{"formula": "Sc2Nb4Al3C3", "sg": "C2/c", "xc": "DFT-r2SCAN", "nearest-neighbour bond length d(Nb–C) [Å]": 2.15, "nearest-neighbour bond length d(Sc–C) [Å]": 2.32, "NN Al–Al separation [Å]": 2.76}
{"formula": "Ga8As7P", "sg": "#216", "xc": "DFT-r2SCAN", "average on-site force constant of Ga [N/m]": 155, "average on-site force constant of As [N/m]": 184, "average on-site force constant of P [N/m]": 179}
{"formula": "V2O4.625Te0.375", "sg": "Pmmn", "case": "random alloy", "xc": "r²SCAN+rVV10", "remark": "The cell didn't keep the structure that is given, since its atoms moved up to 1.3 Å from their sites, so its values are those of a distorted form", "mean magnitude of m_s(V) inside atomic spheres [μB]": 0.27}
{"formula": "CdHgS2", "sg": "#156", "xc": "DFT-HSE06", "calculated largest spacing between adjacent energy levels near the Fermi level [eV]": 1.131, "calculated electronic gap between occupied and empty levels [eV]": 1.131}
{"formula": "RbSrGeCl5", "sg": "#15", "xc": "r²SCAN + spin-orbit coupling", "valence-band spin-splitting energy [meV]": 0.00, "spin-splitting parameter α of the valence band [eV Å]": 0.00, "magnitude of the conduction-band spin splitting [meV]": 0.00, "conduction-band spin-splitting coefficient α [eV Å]": 0.00}
{"formula": "V3FeAs4", "sg": "#6", "xc": "DFT-r2SCAN", "Bader volume averaged over V sites [Å3]": 10.7, "Bader volume averaged over Fe sites [Å3]": 11.3, "Bader volume averaged over As sites [Å3]": 21.1}
{"formula": "Ge3Si2C", "sg": "#8", "xc": "DFT-PBEsol", "heat of formation [eV/atom]": 0.26}
{"formula": "RuRhSi2", "sg": "#8", "xc": "DFT-r2SCAN", "λ_dip (reflectance) [nm]": 620, "reflectance at the local minimum of the reflection spectrum [%]": 42}
{"formula": "CsGdTeS", "sg": "#187", "xc": "r²SCAN+rVV10", "VB1–VB2 splitting in the spin channel of the VBM [eV]": 0.00}
{"formula": "P-4m2 InGaSb2 (001) [zincblende (100)] on top of P-43n Ag3PO4 (100)", "xc": "r²SCAN+rVV10", "ideal work of separation [J/m2]": 1.40, "shortest interatomic distance across the interface [Å]": 2.02}
{"formula": "MgNiF5", "sg": "P21/c", "xc": "r²SCAN+U", "average on-site force constant of Mg [N/m]": 152, "average on-site force constant of Ni [N/m]": 509, "average on-site force constant of F [N/m]": 145}
{"formula": "HfSSe", "sg": "#156", "case": "under 2 GPa", "xc": "HSE06+D3(BJ)", "calculated lowest direct band-gap energy E_dir [eV]": 1.740}
{"formula": "BaSr2Ag2", "sg": "P21/m", "xc": "DFT-r2SCAN", "EFG V_zz (Ba) [×10²¹ V/m²]": 9.32, "asymmetry parameter of the electric field gradient at Ba": 0.20, "magnitude of C_Q(Ba) [MHz]": 53.2, "highest-frequency Ba NQR line [MHz]": 26.8}
{"formula": "Sc3SeS2", "sg": "#71", "xc": "DFT-HSE06", "lowest zone-center optical phonon frequency (negative if imaginary) [1/cm]": -70.92}
{"formula": "Cs2Rb3Br3F2", "sg": "I4/mmm", "xc": "r²SCAN+rVV10", "E above hull [meV per atom]": 83, "crystal binding energy relative to isolated atoms [eV/atom]": 3.33, "ρ_calc [g/cm^3]": 3.56}
{"formula": "Sr2Ni3CuSn4", "sg": "#115", "xc": "DFT-r2SCAN", "spectral extent of optical hyperbolicity [eV]": 0.00, "absorptive part ε_2 of the interband dielectric function averaged from 800 to 2500 nm": 30}
{"formula": "KNaCmF6", "sg": "P-3", "xc": "DFT-r2SCAN", "size of the spin moment μ_S per curium atom with spin-orbit interaction included [μB]": 5.36, "total spin mag. moment incl. SO coupling [μB per formula unit]": 5.79}
{"formula": "Zr6CoZn2", "sg": "#189", "xc": "DFT-r2SCAN", "nearest-neighbour bond length d(Zr–Co) [Å]": 2.55, "nearest-neighbour bond length d(Zr–Zn) [Å]": 2.91}
{"formula": "NiGaSi", "sg": "#129", "xc": "DFT-r2SCAN", "worst-axis resistivity scaling figure of merit ρ_0 × λ [×10⁻¹⁶ Ω m²]": 11.7}
{"formula": "V2MnIr3", "sg": "#123", "xc": "PET-OMat-S (machine-learned potential)", "V/N [Å^3/atom]": 14.1}
{"formula": "B2 ScAl", "xc": "DFT-r2SCAN", "imaginary part of the interband dielectric function at 0.5 eV": 7.4, "imaginary part of the interband dielectric function at 0.75 eV": 12, "imaginary part of the interband dielectric function at 1 eV": 16, "imaginary part of the interband dielectric function at 1.25 eV": 22, "imaginary part of the interband dielectric function at 1.5 eV": 36, "imaginary part of the interband dielectric function at 2 eV": 31}
{"formula": "dihafnium sulfide (Hf2S)", "sg": "#194", "xc": "DFT-PBEsol", "V/N [Å^3/atom]": 18.9}
{"formula": "Pb2MnAlS5", "sg": "#36", "xc": "DFT-r2SCAN", "electron occupation of the 6s subshell per lead atom": 1.9, "occupied Pb 6s band center relative to the valence band maximum [eV]": -7.15, "electron occupation of the 6p subshell per lead atom": 1.5, "electron occupation of the 3d subshell per manganese atom": 5.2, "occupied Mn 3d band center relative to the valence band maximum [eV]": -3.16, "electron occupation of the 3p subshell per aluminum atom": 1.6}
{"formula": "Cmcm CaPtO3(110) on F-43m ZnTe(110)", "xc": "r²SCAN+rVV10 with HSE06 band edges", "hole barrier from the film into the substrate [eV]": -0.29, "electron barrier from the substrate into the film [eV]": 0.78}